DFT results

Calculations on Mg2Mn2S3Te (space group R3m) with PBEsol+DMFT yield a long-time d-shell moment in the paramagnet (maximum over sites) of 4.812 μB and an instantaneous d-shell moment (maximum over sites) of 4.832 μB.
Calculations on tetragonal W2V2CN (space group I-4m2) with PBEsol+DMFT yield a long-time d-shell moment in the paramagnet (maximum over sites) of 0.144 μB, an instantaneous d-shell moment (maximum over sites) of 1.788 μB and a QP mass enhancement of 1.182.
Calculations on cubic InCuIrTi (space group F-43m) (biaxially strained by -1.6% in the (111) plane) with PBEsol+DMFT yield a long-time d-shell moment in the paramagnet (maximum over sites) of 0.190 μB, an instantaneous d-shell moment (maximum over sites) of 1.578 μB and a QP mass enhancement of 1.111.
Calculations on a (110) slab of cubic AlRuCrHf (space group F-43m) (11.0-Å-thick slab) with PBEsol+DMFT yield a long-time d-shell moment in the paramagnet (maximum over sites) of 3.715 μB and an instantaneous d-shell moment (maximum over sites) of 3.908 μB.
With PBEsol+DMFT, we obtain for rhombohedral GeCr2VSe6 (space group R3) a long-time d-shell moment in the paramagnet (maximum over sites) of 3.274 μB and an instantaneous d-shell moment (maximum over sites) of 3.498 μB.
Calculations on orthorhombic CuPbO2 (space group Cmmm) with PBEsol+DMFT yield a long-time d-shell moment in the paramagnet (maximum over sites) of 0.766 μB and an instantaneous d-shell moment (maximum over sites) of 0.914 μB.
With PBEsol+DMFT, we obtain for monoclinic Fe3MnB4 (space group Cm) a long-time d-shell moment in the paramagnet (maximum over sites) of 1.588 μB and an instantaneous d-shell moment (maximum over sites) of 2.380 μB.
Calculations on Co4NiAg3 (space group R-3m) (on the lattice of Co4NiCu3) with PBEsol+DMFT yield a long-time d-shell moment in the paramagnet (maximum over sites) of 0.914 μB, an instantaneous d-shell moment (maximum over sites) of 1.604 μB and a QP mass enhancement of 2.486.
Calculations on hexagonal CrTiP (space group P-62m) with PBEsol+DMFT yield a long-time d-shell moment in the paramagnet (maximum over sites) of 0.255 μB, an instantaneous d-shell moment (maximum over sites) of 1.922 μB and a QP mass enhancement of 1.277.
With PBEsol+DMFT, we obtain for LaScNi2Al2 (space group P-3m1) a long-time d-shell moment in the paramagnet (maximum over sites) of 0.061 μB, an instantaneous d-shell moment (maximum over sites) of 1.012 μB and a QP mass enhancement of 1.097.
With PBEsol+DMFT, we obtain for a neutral Mo-on-Al antisite in tetragonal AlNi6Mo (space group P4/mmm) (32-atom supercell) a long-time d-shell moment in the paramagnet (maximum over sites) of 0.391 μB and an instantaneous d-shell moment (maximum over sites) of 1.811 μB.
Calculations on monoclinic Ni4InCo (space group Pm) with PBEsol+DMFT yield a long-time d-shell moment in the paramagnet (maximum over sites) of 1.222 μB, an instantaneous d-shell moment (maximum over sites) of 1.715 μB and a QP mass enhancement of 2.883.
With PBEsol+DMFT, we obtain for Fe6PtPdNi2 (space group P4mm) (-4.5% biaxial strain in the (001) plane) a long-time d-shell moment in the paramagnet (maximum over sites) of 2.380 μB and an instantaneous d-shell moment (maximum over sites) of 2.668 μB.
Calculations on tetragonal MoGeP (space group P4/nmm) with PBEsol+DMFT yield a long-time d-shell moment in the paramagnet (maximum over sites) of 0.195 μB, an instantaneous d-shell moment (maximum over sites) of 1.761 μB and a QP mass enhancement of 1.136.
With PBEsol+DMFT, we obtain for MgMnRhPt (space group F-43m) a long-time d-shell moment in the paramagnet (maximum over sites) of 3.906 μB and an instantaneous d-shell moment (maximum over sites) of 4.012 μB.
Calculations on orthorhombic NbTiZrScC4 (space group Imma) with PBEsol+DMFT yield a long-time d-shell moment in the paramagnet (maximum over sites) of 0.000 μB, an instantaneous d-shell moment (maximum over sites) of 1.640 μB and a QP mass enhancement of 1.022.
With PBEsol+DMFT, we obtain for rhombohedral Al3MoSc2 (space group R-3m) a long-time d-shell moment in the paramagnet (maximum over sites) of 0.157 μB, an instantaneous d-shell moment (maximum over sites) of 1.792 μB and a QP mass enhancement of 1.051.
With PBEsol+DMFT, we obtain for modified-fluorite ruthenia a long-time d-shell moment in the paramagnet (maximum over sites) of 0.539 μB, an instantaneous d-shell moment (maximum over sites) of 1.677 μB and a QP mass enhancement of 1.686.
With PBEsol+DMFT, we obtain for orthorhombic PdPt6Fe5 (space group Cmmm) a long-time d-shell moment in the paramagnet (maximum over sites) of 2.829 μB and an instantaneous d-shell moment (maximum over sites) of 2.981 μB.
Calculations on Cu2NiO2 (space group P-3m1) with PBEsol+DMFT yield a long-time d-shell moment in the paramagnet (maximum over sites) of 1.726 μB and an instantaneous d-shell moment (maximum over sites) of 1.823 μB.
With PBEsol+DMFT, we obtain for orthorhombic AgPt2PdO6 (space group Cmmm) (biaxially strained by +2.4% in the (001) plane) a long-time d-shell moment in the paramagnet (maximum over sites) of 0.019 μB, an instantaneous d-shell moment (maximum over sites) of 0.845 μB and a QP mass enhancement of 1.000.
With PBEsol+DMFT, we obtain for tetragonal MnSrGe (space group P4/nmm) a long-time d-shell moment in the paramagnet (maximum over sites) of 2.574 μB and an instantaneous d-shell moment (maximum over sites) of 3.009 μB.
With PBEsol+DMFT, we obtain for orthorhombic CrHf2N3 (space group Immm) a long-time d-shell moment in the paramagnet (maximum over sites) of 2.381 μB and an instantaneous d-shell moment (maximum over sites) of 2.802 μB.
With PBEsol+DMFT, we obtain for tetragonal Pt5CrAs (space group P4/mmm) a long-time d-shell moment in the paramagnet (maximum over sites) of 3.607 μB and an instantaneous d-shell moment (maximum over sites) of 3.826 μB.